## tetragonal CuGaTe4Zn2 (I-42m)
r2SCAN+rVV10 and r2SCAN results
Fröhlich polaron coupling constant for holes: 0.297
Eb (hole polaron): 7.3 meV
mean polar LO phonon energy: 25 meV

## 60.1SiO2·23.8Al2O3·16.1B2O3 glass
r2SCAN+rVV10 results
remark: a learned potential made the glass
density ρ: 2.402 g/cc
tensile modulus: 73.290 GPa
cation coordination number (mean): 3.866
mean bond distance: 1.632 Å
formation energy per atom: -2.921 eV atom⁻¹

## tetragonal AlAsO6V (P42nm)
r2SCAN+U results
electron DOS mass mde: 7.0 m0
effective conduction band density of states (300 K): 4.7e+20 per cm³
gap to the next-higher conduction band in the same spin channel: 0.22 eV
hole eff. mass: 11 m0
DOS effective mass m*_DOS (holes): 15 m0
effective density of states in the valence band at 300 K: 1.4e+21 per cm³

## alpha-mercury(II) sulfide, hydrogen interstitial defect
HSE06 results
E(+/-) - E_VBM: 2.07 eV
E_CBM - E(+/-): 0.23 eV

## monoclinic Mo3V4W4 (C2/m)
r2SCAN results
real dielectric function ε1(633 nm): -1.3
imaginary permittivity ε″ at 633 nm: 25

## rhombohedral CuMg2Zn3 (R-3m)
r2SCAN results
formation energy per atom: -0.20 eV atom⁻¹

## SrRu2O6 (P-31m)
r2SCAN results
softest optical mode frequency at q = 0 (negative if unstable): 104.7 cm⁻¹

## trigonal MgSe2Te4Zn5 (P3m1)
HSE06 results
computed band-gap energy: 1.66 eV

## indium mononitride (InN), -2.4% uniaxial strain parallel to [11-20]
r2SCAN results
elastic strain energy: 4.556 meV atom⁻¹
uniaxial stress (tension positive): -3.900 GPa

## Ca2La4In2SO (I4/mmm)
HISS results
atomic volume: 28.6 Å³/atom

## orthorhombic arsenious sulfide (As2S3) (Pna21)
DD-r2SCANH with spin-orbit coupling results
lowest direct band-to-band transition energy minus band gap in DD-r2SCANH: 0.11 eV

## monoclinic strontium dialuminate (SrAl4O7) (C2/c), electrons as charge carriers
r2SCAN + SOC results
(PF/τ)_max (300 K): 2.7 ×10¹⁰ W/(m K² s)
(PF/τ)_max (600 K): 7.7 ×10¹⁰ W/(m K² s)
(PF/τ)_max (900 K): 14 ×10¹⁰ W/(m K² s)

## tetragonal B2GeRh5Sc2 (P4/mbm)
r2SCAN+SOC results
DOS near EF (about ±0.4 eV): 0.248 states/eV per atom

## La6In2Ga (P-62m)
r2SCAN results
remark: metallic, and in good metals electrons carry most of the heat
bulk-to-shear modulus ratio: 2.88
longitudinal sound velocity: 3.08 km s⁻¹
vt: 1.50 km s⁻¹
vm: 1.69 km s⁻¹
characteristic Debye temperature Θ: 156 K
amorphous limit of the lattice thermal conductivity: 0.33 W/(m·K)

## orthorhombic Ba5P9 (Fdd2)
r2SCAN+rVV10 results
Drude plasma frequency: 1.05 eV
Fermi-surface rms average of vF: 2.55 ×10⁵ m/s
resistivity–mean free path product (ρλ): 121 ×10⁻¹⁶ Ω m²
ωp,min: 0.72 eV
maximum Drude plasma frequency: 1.26 eV
electrical resistivity times electron mean free path (ρ·λ) for transport along the best axis: 88.4 ×10⁻¹⁶ Ω m²

## cubic strontium dichloride
r2SCAN+D3 results
zone-center transverse-optic mode frequency ωTO: 146 cm⁻¹
experiment: zone-centre TO phonon = 138 cm⁻¹ (single crystal, 300 K, from classical oscillator fit to measured reflectivity, far-infrared reflectivity)

## orthorhombic hafnium(IV) oxide (HfO2) (Pca21), silicon interstitial defect
HSE06 results
E(2-/4-) - E_VBM: 5.14 eV
E_CBM - E(2-/4-): 0.95 eV

## orthorhombic ruthenium(IV) sulfide (RuS2) (Pnnm), temperature: 600 K
r2SCAN results
single-grain lattice thermal conductivity κl (a axis, 100 nm grain): 9.8 W/(m·K)
lattice thermal conductivity κL of an individual 100 nm crystallite along the b axis: 10 W/(m·K)
lattice thermal conductivity along the c axis within a single 100 nm grain: 14 W/(m·K)

## tetragonal Au4Mg2Pd (I4/mmm)
r2SCAN results
reflectivity at 450 nm: 61 %
reflectivity at 550 nm: 63 %
reflectivity at 633 nm: 69 %
reflectivity at 650 nm: 70 %

## orthorhombic Te3Y4Zn (Cmmm)
PBEsol + SOC results
electron-phonon coupling parameter λep: 0.22
relative contribution of the three lowest phonon branches to λ: 25 %
superconducting Tc: 0.00 K
superconducting Tc from anisotropic theory: 0.00 K
phonon-enhanced Sommerfeld coefficient: 8.6 mJ/(K² mol of formula units)
D(EF) including both spins: 0.38 per eV per atom

## monoclinic C2H8Co2O8P2 (P21/c)
r2SCAN+rVV10 results
EFG tensor eigenvalue Vzz for Co: 10.7 ×10²¹ V/m²
electric field gradient asymmetry η at the cobalt nucleus: 0.37
unsigned quadrupole coupling constant (QCC) of Co: 109 MHz
maximum cobalt nuclear quadrupole resonance (NQR) frequency: 23.0 MHz
EFG tensor eigenvalue Vzz for C: 0.89 ×10²¹ V/m²
electric field gradient asymmetry η at the carbon nucleus: 0.34

## orthorhombic EuMgPd (Pnma)
r2SCAN results
stiffness coefficient c44: 31.4 GPa
stiffness coefficient c55: 21.9 GPa
stiffness coefficient c66: 27.3 GPa

## orthorhombic strontium metaplumbate, (001) face
r2SCAN+rVV10 results
surface energy σ: 1.20 J/m2

## monoclinic At6LaLi3 (C2), neutral lithium-site vacancy (site 3 of 3), 30 atoms per supercell
r2SCAN results
average outward movement of the atoms coordinating the defect site: 0.076 Å
max. displacement of host atoms: 0.130 Å